Calculated properties

When a (10-1) slab of In3Mg3Pb3Na2KSe12 (P2/m, monoclinic) is calculated with DFT (r2SCAN), the surface energy σ is 0.31 J/m². When AlAsS3 (C2/m, monoclinic) is calculated with r²SCAN+rVV10, the EFG V_zz (Al) is 1.26 ×10²¹ V/m², the Al quadrupolar asymmetry parameter η_Q is 0.19, the absolute value of the nuclear quadrupole coupling constant of aluminum is 4.47 MHz, the highest NQR transition frequency for Al is 1.33 MHz, the EFG V_zz (As) is -19.3 ×10²¹ V/m² and the As quadrupolar asymmetry parameter η_Q is 0.18. We ran DFT (r2SCAN) on ZrCa2Na3O6 (C2/m, monoclinic) and found that its ħω_p is 1.04 eV, its rms electron group velocity at E_F is 1.02 ×10⁵ m/s, its ρ_0λ product is 50.4 ×10⁻¹⁶ Ω m², its min. plasma freq. is 0.82 eV, its maximum Drude plasma frequency is 1.15 eV and its figure of merit ρλ along the optimal transport axis is 42.5 ×10⁻¹⁶ Ω m². We ran DFT (r2SCAN) on Mo4Nb3Ta4 (C2/m, monoclinic) and found that its ρλ figure of merit along the worst transport axis is 9.04 ×10⁻¹⁶ Ω m². We ran DFT (LDA) on WMo2Cr (P4/mmm) and found that its V/N is 14.1 A^3/atom. When SrPdGa2 (R-3m) is calculated with DFT (r2SCAN), the unscreened plasma energy of the conduction electrons is 5.23 eV, the lowest of the three principal unscreened plasma energies is 2.69 eV, the lowest plasmon frequency is 12.32 eV, the −Re(ε)/Im(ε) at a wavelength of 633 nm is 0.95 and the percentage of solar radiation absorbed by an opaque slab is 41 %. When PaKRbCl6 (P-31c, trigonal) is calculated with r²SCAN+rVV10, the ⟨V_Bader⟩(Rb) is 28.8 Å³, the ⟨V_Bader⟩(K) is 21.8 Å³, the ⟨V_Bader⟩(Pa) is 19.6 Å³ and the ⟨V_Bader⟩(Cl) is 37.1 Å³. When face-centered cubic Pt (T = 600 K) is calculated with DFT (r2SCAN), the cutoff frequency for 50% of the phonon heat transport is 89 cm^-1 and the cutoff frequency for 90% of the phonon heat transport is 139 cm^-1. When Co21Ga2B6 (Fm-3m) (at 300 K) is calculated with DFT (r2SCAN), the median mean free path of heat-carrying phonons is 21 nm, the median group velocity of heat-carrying phonons is 2.9 km s⁻¹ and the median τ of heat-carrying phonons is 7.3 ps. We ran DFT-PBEsol on MoTa3 (Immm, orthorhombic) and found that its calculated band-gap energy is 0.00 eV. When Bi2ZrCu2 (P-3m1, trigonal) is calculated with DFT (LDA), the formation energy per atom is -0.09 eV/atom. We ran r²SCAN with HSE06 band edges on NbIr on GaN(000-1) (remark: this method failed its lab check) and found that its φ_Bn is 0.55 eV and its φ_Bp is 2.60 eV. When Cs2As2Te5 (P-1, triclinic) is calculated with r²SCAN+rVV10, the EFG V_zz (Cs) is 6.51 ×10²¹ V/m², the Cs quadrupolar asymmetry parameter η_Q is 0.36, the absolute value of the nuclear quadrupole coupling constant of cesium is 0.540 MHz, the highest NQR transition frequency for Cs is 0.114 MHz, the EFG V_zz (As) is -10.6 ×10²¹ V/m² and the As quadrupolar asymmetry parameter η_Q is 0.74. We ran DFT (r2SCAN) on Ti3VRh2 (Cmmm) and found that its density of states at the Fermi energy is 0.50 per eV per atom. When Ga2ZnSeS3 (P1, triclinic) is calculated with DFT (r2SCAN), the electron Fröhlich parameter α_e is 0.555, the E_b (electron polaron) is 21 meV, the electron polaron mass is 0.25 m₀, the dimensionless Fröhlich hole–phonon coupling constant is 1.12, the E_bind of the hole polaron is 42 meV and the effective LO phonon energy ħω_LO is 37 meV. When RbCdIrCl6 (P312) is calculated with HISS, the calculated band-gap energy is 4.73 eV.